Computed values

formula  symmetry  case  functional  result
SrAl4  I4/mmm, no. 139  keeping the SrMg4 lattice  DFT (r2SCAN)  ρλ figure of merit for c-axis transport 9.167 10⁻¹⁶ Ω m²
LuNi2B2C  I4/mmm, no. 139  -  DFT (r2SCAN)  ρλ figure of merit for c-axis transport 9.280 10⁻¹⁶ Ω m²
D022 TaAl3  I4/mmm, no. 139  -  DFT (r2SCAN)  ρλ figure of merit for c-axis transport 46.17 10⁻¹⁶ Ω m²; ⟨vF⟩ 3.336 10⁵ m/s
MoNiCu2  P4mm, no. 99  -  DFT (r2SCAN)  ρλ figure of merit for c-axis transport 15.20 10⁻¹⁶ Ω m²